Simulation summary

amorphous Sn29In28Al25Ga18 oxide by r2SCAN+rVV10 (remark: a learned potential made the glass) → glass-limit thermal conductivity at 300 K from Cahill's formula 0.99 W/m-K, Cahill–Pohl κ_min in the high-temperature limit 1.1 W/m-K, v_L 5.33 km/s, shear sound velocity 2.72 km/s
a-Si-Ge-Se-Te (27 at.% Ge, 26 at.% Se and 5 at.% Te, balance Si) by r2SCAN+rVV10 (remark: a learned potential made the glass; its conductivities tend to be high) → glass-limit thermal conductivity at 300 K from Cahill's formula 0.57 W/m-K, Cahill–Pohl κ_min in the high-temperature limit 0.60 W/m-K, v_L 4.20 km/s, shear sound velocity 2.43 km/s
a-Si-Mg-O (cation ratio Si:Mg = 82:18) by r2SCAN+rVV10 (remark: a learned potential made the glass) → glass-limit thermal conductivity at 300 K from Cahill's formula 1.1 W/m-K, Cahill–Pohl κ_min in the high-temperature limit 1.3 W/m-K, v_L 5.97 km/s, shear sound velocity 3.55 km/s
a-IGO (In:Ga = 80:20) by r2SCAN+rVV10 (remark: a learned potential made the glass) → glass-limit thermal conductivity at 300 K from Cahill's formula 0.89 W/m-K, Cahill–Pohl κ_min in the high-temperature limit 0.99 W/m-K, v_L 4.89 km/s, shear sound velocity 2.46 km/s
a-Ge-Te-Se (37 at.% Te and 23 at.% Se, balance Ge) by r2SCAN+rVV10 (remark: a learned potential made the glass; its conductivities tend to be high) → glass-limit thermal conductivity at 300 K from Cahill's formula 0.29 W/m-K, Cahill–Pohl κ_min in the high-temperature limit 0.29 W/m-K, v_L 2.46 km/s, shear sound velocity 1.35 km/s
a-SiB0.354C0.5N0.229 (2.721 g/cc) by r2SCAN+rVV10 (remark: a learned potential made the glass) → glass-limit thermal conductivity at 300 K from Cahill's formula 1.5 W/m-K, Cahill–Pohl κ_min in the high-temperature limit 2.2 W/m-K, v_L 9.75 km/s, shear sound velocity 5.72 km/s
amorphous silicon potassium phosphorus oxide (Si0.57K0.3P0.13O1.615) by r2SCAN+rVV10 (remark: a learned potential made the glass) → glass-limit thermal conductivity at 300 K from Cahill's formula 0.79 W/m-K, Cahill–Pohl κ_min in the high-temperature limit 0.86 W/m-K, v_L 4.46 km/s, shear sound velocity 2.59 km/s
a-Al-Hf-O (cation ratio Al:Hf = 85:15) by r2SCAN+rVV10 (remark: a learned potential made the glass) → glass-limit thermal conductivity at 300 K from Cahill's formula 1.3 W/m-K, Cahill–Pohl κ_min in the high-temperature limit 1.6 W/m-K, v_L 6.83 km/s, shear sound velocity 3.74 km/s
amorphous Zr52Y48 oxide by r2SCAN+rVV10 (remark: a learned potential made the glass) → glass-limit thermal conductivity at 300 K from Cahill's formula 1.0 W/m-K, Cahill–Pohl κ_min in the high-temperature limit 1.2 W/m-K, v_L 5.94 km/s, shear sound velocity 3.10 km/s
a-Hf20.9La15Zr3.6O38.7N21.8 by r2SCAN+rVV10 (remark: a learned potential made the glass) → glass-limit thermal conductivity at 300 K from Cahill's formula 0.78 W/m-K, Cahill–Pohl κ_min in the high-temperature limit 0.85 W/m-K, v_L 4.53 km/s, shear sound velocity 2.35 km/s
a-Si22.8O61.4Ca15.7 by r2SCAN+rVV10 (remark: a learned potential made the glass) → glass-limit thermal conductivity at 300 K from Cahill's formula 1.0 W/m-K, Cahill–Pohl κ_min in the high-temperature limit 1.2 W/m-K, v_L 5.76 km/s, shear sound velocity 3.20 km/s
amorphous silicon aluminum strontium lithium oxide (Si0.63Al0.15Sr0.12Li0.1O1.655) by r2SCAN+rVV10 (remark: a learned potential made the glass) → glass-limit thermal conductivity at 300 K from Cahill's formula 1.0 W/m-K, Cahill–Pohl κ_min in the high-temperature limit 1.1 W/m-K, v_L 5.53 km/s, shear sound velocity 3.22 km/s